According to r2SCAN meta-GGA, Pd9InAl2 (space group P4/mmm) has an average volume per atom of 15 Å^3/atom.
At the r2SCAN meta-GGA level, Rh4Ir3Cu (space group C2/m) shows an avg. Im ε_inter for λ from 800 to 2500 nm of 139.
At the PBEsol+SOC level, LuF3 (space group P63/mmc) shows a calculated direct gap Eg,dir of 7.387 eV.
According to PBEsol+DMFT at 600 K with U = 3.6 eV and J = 0.48 eV, paramagnetic, cubic perovskite BaNbO3 (u: 3.6, j: 0.48, double counting: following, bands: pbesol, kelvin: 600) has a DMFT spectral gap in the paramagnetic state of 0.0 eV, a m*/m_band (DMFT) of 1.27, a DMFT Sommerfeld coefficient per mole of formula units of 4.5 mJ/(mol K²), a maximum persistent local magnetic moment along one axis in the paramagnetic state (DMFT) of 0.18 μ_B and a largest single-axis instantaneous local moment from dynamical mean-field theory of 1.49 μ_B.